Computed values

| Crystal | Space group | System | Theory | Remark | Result |
|---|---|---|---|---|---|
| F6 K4 O2 | P-1 | - | r2SCAN | - | conduction-band density-of-states effective mass 16 mₑ; Nc at 300 K 1.6e+21 cm^-3; energy difference between the first and second conduction bands 0.58 eV; hole mass 18 mₑ; m*_DOS,h 25 mₑ; valence-band effective DOS at 300 K 3.1e+21 cm^-3 |
| C12H17NOZn | P-1 | - | r²SCAN+rVV10 | - | effective mass of electrons at an angle of 4° to [1−10] 2.5 mₑ; electron mass 19° off the c-axis 12 mₑ; effective mass of electrons at an angle of 15° to [11−1] 17 mₑ |
| Ge1 N8 Si4 Sn1 | Pm | under uniaxial strain of -1% in the [100] direction | PBEsol | - | electron effective mass 0.43 mₑ |
| Cd2 Mg1 O5 Zn2 | R3m | - | r2SCAN | without LO-TO splitting | highest Γ-point phonon frequency 629 cm^-1 |
| tetragonal scheelite bismuth vanadate | - | neutral O vacancy, O-rich conditions | r2SCAN | - | ΔEf without atomic relaxation 4.89 eV |
| gallium tantalate | Pna21 | - | r2SCAN | - | electron effective mass along [001] 0.78 mₑ; me* along a 1.4 mₑ; electron effective mass along the b axis 8.1 mₑ |
| Cd1 Mg2 S5 Zn2 | I-4m2 | - | HISS | - | atomic volume 21.8 Å³ per atom |
| spinel mercury chromium selenide | - | - | r2SCAN | - | atomic volume 22.7 Å³ per atom |